## Co-Pt-Al compound CoPt₃Al₄ [No. 229]
PBEsol+DMFT results
largest lasting moment of a d shell in the paramagnet: 0.702 μB
largest instantaneous moment of a d shell: 1.437 μB
mass enhancement of the quasiparticles: 1.822

## AgNiO2 [C2/c], (001) surface, 5.0 Å film
PBEsol+DMFT results
largest lasting moment of a d shell in the paramagnet: 1.190 μB
largest instantaneous moment of a d shell: 1.491 μB

## Sr-Mn-Sn compound SrMnSn₃ [No. 221], constrained to the SrMnGa₃ lattice
PBEsol+DMFT results
largest lasting moment of a d shell in the paramagnet: 1.387 μB
largest instantaneous moment of a d shell: 2.213 μB
mass enhancement of the quasiparticles: 2.555

## Li5CuO4 [C2/m]
PBEsol+DMFT results
largest lasting moment of a d shell in the paramagnet: 0.000 μB
largest instantaneous moment of a d shell: 0.815 μB

## molybdenum bromide MoBr₆ [No. 162], at p = 4.5 GPa
PBEsol+DMFT results
largest lasting moment of a d shell in the paramagnet: 0.071 μB
largest instantaneous moment of a d shell: 1.779 μB

## Sc-Zr-Ti-Ag compound Sc₂ZrTiAg₈ [No. 139]
PBEsol+DMFT results
largest lasting moment of a d shell in the paramagnet: 0.912 μB
largest instantaneous moment of a d shell: 1.827 μB
mass enhancement of the quasiparticles: 1.720

## Ti4FeZn [P4/mmm]
PBEsol+DMFT results
largest lasting moment of a d shell in the paramagnet: 0.149 μB
largest instantaneous moment of a d shell: 1.699 μB
mass enhancement of the quasiparticles: 1.198

## Pd [Fm-3m], -1.5% biaxial strain in the (111) plane
PBEsol+DMFT results
largest lasting moment of a d shell in the paramagnet: 0.138 μB
largest instantaneous moment of a d shell: 0.740 μB
mass enhancement of the quasiparticles: 1.298

## Pd-Ag-Sn compound PdAgSn₄ [No. 123], (101)-oriented surface, thickness t = 11.4 Å
PBEsol+DMFT results
largest lasting moment of a d shell in the paramagnet: 0.006 μB
largest instantaneous moment of a d shell: 0.705 μB
mass enhancement of the quasiparticles: 1.003

## Y-Pt-Pd-Al compound Y₂Pt₃PdAl₂ [No. 156]
PBEsol+DMFT results
largest lasting moment of a d shell in the paramagnet: 0.000 μB
largest instantaneous moment of a d shell: 0.716 μB
mass enhancement of the quasiparticles: 1.001

## rock-salt VN [Fm-3m]
PBEsol+DMFT results
largest lasting moment of a d shell in the paramagnet: 0.384 μB
largest instantaneous moment of a d shell: 1.776 μB
mass enhancement of the quasiparticles: 1.550

## Cu-Co-Al compound Cu₂CoAl₄ [No. 123]
PBEsol+DMFT results
largest lasting moment of a d shell in the paramagnet: 0.270 μB
largest instantaneous moment of a d shell: 1.335 μB
mass enhancement of the quasiparticles: 1.314

## Nb-Pd compound Nb₃Pd, slab cut parallel to the (010) plane, around 9 Å thick, {110} surface in the parent cubic setting, substitutional Zr on the outermost Nb sites
PBEsol+DMFT results
largest lasting moment of a d shell in the paramagnet: 0.109 μB
largest instantaneous moment of a d shell: 1.750 μB
mass enhancement of the quasiparticles: 1.042

## HfTaTi2N4 [Cmmm]
PBEsol+DMFT results
largest lasting moment of a d shell in the paramagnet: 0.143 μB
largest instantaneous moment of a d shell: 1.464 μB
mass enhancement of the quasiparticles: 1.168

## copper iron antimonide CuFeSb [No. 129], (100)-oriented surface, thickness t = 5.8 Å
PBEsol+DMFT results
largest lasting moment of a d shell in the paramagnet: 2.364 μB
largest instantaneous moment of a d shell: 2.605 μB

## yttrium ruthenium gallium germanide Y₃RuGa₃Ge₂ [No. 189]
PBEsol+DMFT results
largest lasting moment of a d shell in the paramagnet: 0.041 μB
largest instantaneous moment of a d shell: 1.462 μB
mass enhancement of the quasiparticles: 1.036

## ZrWMoN2 [Cc], neutral Zr vacancy, 30-atom cell
PBEsol+DMFT results
largest lasting moment of a d shell in the paramagnet: 0.125 μB
largest instantaneous moment of a d shell: 1.742 μB

## Ti-Cu-Ag compound Ti₂Cu₃Ag₃ [No. 25], 1/1 superlattice
PBEsol+DMFT results
largest lasting moment of a d shell in the paramagnet: 0.385 μB
largest instantaneous moment of a d shell: 1.742 μB
mass enhancement of the quasiparticles: 1.277

## Pt-Au compound Pt₄Au, slab cut parallel to the (101) plane, around 10 Å thick, {531} surface in the parent cubic setting, substitutional Ni on the outermost Pt sites
PBEsol+DMFT results
largest lasting moment of a d shell in the paramagnet: 0.775 μB
largest instantaneous moment of a d shell: 1.054 μB

## titanium zirconium antimonide TiZrSb [No. 139]
PBEsol+DMFT results
largest lasting moment of a d shell in the paramagnet: 0.371 μB
largest instantaneous moment of a d shell: 1.722 μB
mass enhancement of the quasiparticles: 1.202

## MnCoPtAl [F-43m], +0.5% biaxial strain in the (110) plane
PBEsol+DMFT results
largest lasting moment of a d shell in the paramagnet: 3.642 μB
largest instantaneous moment of a d shell: 3.783 μB

## monoclinic wolframite-type cupric tungstate (001), thickness t = 5.0 Å
PBEsol+DMFT results
remark: not the ground state
largest lasting moment of a d shell in the paramagnet: 0.894 μB
largest instantaneous moment of a d shell: 0.965 μB

## tungsten diarsenide [No. 12], Fe-on-W substitution, substitution level 1/12
PBEsol+DMFT results
largest lasting moment of a d shell in the paramagnet: 0.463 μB
largest instantaneous moment of a d shell: 1.776 μB

## Mo-Ir-Co compound Mo₂Ir₃Co₃ [No. 38]
PBEsol+DMFT results
largest lasting moment of a d shell in the paramagnet: 0.414 μB
largest instantaneous moment of a d shell: 1.774 μB
mass enhancement of the quasiparticles: 1.542

## Ru-Ni-Sn compound Ru₅Ni₂Sn₄ [No. 156]
PBEsol+DMFT results
largest lasting moment of a d shell in the paramagnet: 0.744 μB
largest instantaneous moment of a d shell: 1.719 μB
mass enhancement of the quasiparticles: 1.612

## Ti-Cu-Ni compound Ti₄CuNi [No. 123]
PBEsol+DMFT results
largest lasting moment of a d shell in the paramagnet: 0.110 μB
largest instantaneous moment of a d shell: 1.674 μB
mass enhancement of the quasiparticles: 1.221

## barium strontium ruthenium oxide BaSrRu₂O₆ [No. 44], uniaxial [001] strain of -0.75%
PBEsol+DMFT results
largest lasting moment of a d shell in the paramagnet: 1.126 μB
largest instantaneous moment of a d shell: 1.815 μB
mass enhancement of the quasiparticles: 2.368

## Hf-Ta-Mn compound Hf₃TaMn₄ [No. 123], Bi-on-Ta substitution, substitution level 1/4
PBEsol+DMFT results
largest lasting moment of a d shell in the paramagnet: 0.623 μB
largest instantaneous moment of a d shell: 1.994 μB

## Ta-Au-Pd compound TaAu₂Pd [No. 59], constrained to the TaPt₂Pd lattice
PBEsol+DMFT results
largest lasting moment of a d shell in the paramagnet: 0.000 μB
largest instantaneous moment of a d shell: 0.785 μB
mass enhancement of the quasiparticles: 1.004

## scandium vanadium boride ScVB₄ [No. 191]
PBEsol+DMFT results
largest lasting moment of a d shell in the paramagnet: 0.104 μB
largest instantaneous moment of a d shell: 1.764 μB
mass enhancement of the quasiparticles: 1.113

## C₁₆H₂₈CuN₂O₂ [No. 15], -0.75% biaxial strain parallel to (100)
PBEsol+DMFT results
largest lasting moment of a d shell in the paramagnet: 0.815 μB
largest instantaneous moment of a d shell: 0.924 μB

## calcium cobalt phosphide CaCo₄P₂ [No. 136], Zr-on-Ca substitution, substitution level 1/4
PBEsol+DMFT results
largest lasting moment of a d shell in the paramagnet: 0.240 μB
largest instantaneous moment of a d shell: 1.422 μB